Simulation summary

According to r2SCAN+rVV10, C₁₂H₁₂CuN₁₀O₆ [P1̄] has an elastic constant (C45) of 0.8 GPa, an elastic constant (C46) of -0.5 GPa and an elastic constant (C56) of -2.1 GPa.

According to DFT (r2SCAN), In₃Au₂Ba₂ [C2/m] has an elastic constant (C11) of 64.1 GPa, an elastic constant (C12) of 40.3 GPa, an elastic constant (C13) of 32.1 GPa, an elastic constant (C22) of 73.9 GPa, an elastic constant (C23) of 35.9 GPa and an elastic constant (C33) of 56.2 GPa.

At the DFT (r2SCAN) level, AlFe₆Si [P4/mmm] shows an elastic constant (C11) of 196 GPa, an elastic constant (C12) of 150 GPa, an elastic constant (C13) of 145 GPa, an elastic constant (C33) of 207 GPa, an elastic constant (C44) of 128 GPa and an elastic constant (C66) of 133 GPa.

According to r2SCAN+rVV10, C10H18MgN12O6 [P-1] has an elastic constant (C24) of 0.4 GPa, an elastic constant (C25) of -2.0 GPa, an elastic constant (C26) of 0.9 GPa, an elastic constant (C34) of 5.5 GPa, an elastic constant (C35) of -1.8 GPa and an elastic constant (C36) of 10.9 GPa.

According to r2SCAN+rVV10, C₂₀H₂₀Cl₂N₂O₄ [P1̄] has an elastic constant (C44) of 6.8 GPa, an elastic constant (C55) of 12.0 GPa, an elastic constant (C66) of 3.6 GPa, an elastic constant (C14) of 1.8 GPa, an elastic constant (C15) of -1.3 GPa and an elastic constant (C16) of 3.0 GPa.

At the DFT (r2SCAN) level, Hf₃ScSi₄ [Pm] shows an elastic constant (C46) of -1.2 GPa.

At the r2SCAN+rVV10 level, MnAu₂(CN)₈·8H₂O [P1̄] shows an elastic constant (C11) of 19.4 GPa, an elastic constant (C12) of 11.6 GPa, an elastic constant (C13) of 15.5 GPa, an elastic constant (C22) of 23.4 GPa, an elastic constant (C23) of 16.6 GPa and an elastic constant (C33) of 66.9 GPa.

At the DFT (r2SCAN) level, Ti₅Ge₂Bi [I4/mcm] shows an elastic constant (C11) of 257 GPa, an elastic constant (C12) of 65.1 GPa, an elastic constant (C13) of 83.0 GPa, an elastic constant (C33) of 174 GPa, an elastic constant (C44) of 70.4 GPa and an elastic constant (C66) of 74.6 GPa.